[PET-MAD-S 1.6+D3(BJ) (machine-learned potential)] rhombohedral Na2PdCl6 (R-3, no. 148): unit cell volume (hexagonal axes) = 618.5 Å³, number of atoms in the cell = 27
[r2SCAN+rVV10] monoclinic SbNS2F6 (C2/m, no. 12): unit cell volume (Z = 2) = 320.4 Å³